| Crystal | Space group | Functional | Result |
|---|---|---|---|
| rhombohedral Bi3InSe6 | R3m | r2SCAN+rVV10 | cell volume V (hexagonal axes, 30 atoms) 843.6 Å³ |
| hexagonal SrCaCd4 | P6/mmm | DFT-r2SCAN | cell volume V 167.3 Å³; number of formula units Z 1 |
| hexagonal KTi4O3N2 | P-6m2 | r2SCAN+rVV10 | cell volume V 105.5 Å³; number of atoms in the cell 10 |
| rhombohedral CuSnBiTe | R3m | DFT-r2SCAN | cell volume V (hexagonal axes, 12 atoms) 377.1 Å³ |
| Ti3Ge2Si2Se | I-4m2 | DFT-r2SCAN | cell volume V 505.6 Å³; number of atoms in the cell 32; volume per atom 15.80 Å³ |
| TaW2Ti4Cr2 | C2/m | MACE-MPA-0 (machine-learned potential) | cell volume V (Z = 2) 278.7 Å³ |
| orthorhombic VMo3Ru12 | Imm2 | DFT-r2SCAN | cell volume V 443.0 Å³; number of formula units Z 2 |
| monoclinic BaBiO3 | C2/m | MACE-MPA-0 (machine-learned potential) | cell volume V 343.9 Å³; number of formula units Z 4; volume per atom 17.19 Å³ |
| rhombohedral GdYP2 | R-3m | DFT-PBE | cell volume V (hexagonal axes, 12 atoms) 277.8 Å³ |
| monoclinic SrH2PbO2Br2 | Cm | HSE03 | cell volume V (16 atoms) 319.7 Å³ |
| rock-salt ScN | - | DFT-PBE | cell volume V (8 atoms) 91.75 Å³ |
| tetragonal HfTi3O8 | P-4m2 | MACE-MPA-0 (machine-learned potential) | cell volume V 126.9 Å³; number of formula units Z 1 |